When TiO2 (titanium(IV) oxide) (No. 59) is calculated with HSE06+D3, the net moment per formula unit is 0.00 μB.

When AlRhCo2 (No. 166) is calculated with PBEsol (remark: doubtful; another spin order may be lower), the net moment per formula unit is 2.23 μB.

We ran rVV10 on HfVSe4 (P2/m) and found that its net moment per formula unit is 1.13 μB.

We ran r2SCAN on Cs2Ti2O5 (cesium dititanate) (No. 12) and found that its net moment per formula unit is 0.00 μB.

We ran r²SCANh on Ga16Al15Si2As31 (R3m) and found that its net moment per formula unit is 0.00 μB.

We ran r²SCAN+rVV10 on Bi3O2SI3 (No. 99) and found that its net moment per formula unit is 0.00 μB.

We ran r²SCAN-L on VFeCo6 (No. 187) (remark: doubtful; another spin order may be lower) and found that its net moment per formula unit is 8.43 μB.

We ran r2SCAN on Nb3SbTe3 (P63/m) and found that its net moment per formula unit is 0.00 μB.

We ran r²SCAN+rVV10 on NdYIn2O6 (No. 157) (remark: 4f moments left out) and found that its net moment per formula unit is 0.00 μB.

We ran PBE on VNbO4 (P21/c) (remark: other calculations of this phase find no net moment) and found that its net moment per formula unit is 2.00 μB.

We ran HSEsol on K2PtCl5 (P4/mmm) and found that its net moment per formula unit is 0.00 μB.

When YCdSn3P5 (No. 160) is calculated with r2SCAN, the net moment per formula unit is 0.00 μB.

When LaMn3F15 (No. 160) is calculated with r2SCAN (remark: another spin order may be lower), the net moment per formula unit is 3.00 μB.

When SrPb3Te2I4 (P-3m1) is calculated with vdW-DF3-opt2, the net moment per formula unit is 0.00 μB.

We ran r²SCAN+U on beta-nickel diarsenate (No. 12) and found that its net moment per formula unit is 0.00 μB.

When BaAgBi3 (I4mm) is calculated with r2SCAN, the net moment per formula unit is 0.00 μB.

We ran r2SCAN on Mn5Co6Al (No. 65) and found that its net moment per formula unit is 20.02 μB.

When EuCo2Ge2 (No. 139) is calculated with r2SCAN, the net moment per formula unit is 6.95 μB.

When TaCo (Cmcm) is calculated with r2SCAN, the net moment per formula unit is 0.00 μB.

We ran r2SCAN on BaNdV2O6 (No. 123) (remark: 4f moments left out; the magnetic order is undecided) and found that its net moment per formula unit is 0.00 μB.

We ran r2SCAN on MgBe8C3N2 (I-4m2) and found that its net moment per formula unit is 0.00 μB.

When CeAu2Cd (No. 225) is calculated with r²SCAN+SOC, the net moment per formula unit is 1.05 μB.

We ran r2SCAN on Li3AgCr2F12 (P-3) (remark: another spin order may be lower) and found that its net moment per formula unit is 4.00 μB.

When RuFeO2F2 (No. 15) is calculated with PBE+U, the net moment per formula unit is 0.00 μB.

When Co3Pt4Cu (P4/mmm) is calculated with r2SCAN, the net moment per formula unit is 7.57 μB.

When Rh2H (No. 115) is calculated with PBEsol, the net moment per formula unit is 0.00 μB.

We ran PBEsol on PtCoNi2Al4 (No. 38) and found that its net moment per formula unit is 0.40 μB.

When TiMnTe8 (P422) is calculated with HSE06 (remark: another spin order may be lower), the net moment per formula unit is 3.78 μB.

When MgMnCuPt (No. 216) is calculated with PBEsol (remark: not the ground state), the net moment per formula unit is 3.97 μB.

When ScHf3Zr2CuTe2 (No. 62) is calculated with r²SCAN+rVV10, the net moment per formula unit is 0.00 μB.

We ran r2SCAN on YHf2Ta6N10 (No. 6) and found that its net moment per formula unit is 0.00 μB.

We ran rev-vdW-DF2 on Mo3VS7Se (P3m1) (remark: another spin order may be lower) and found that its net moment per formula unit is 0.74 μB.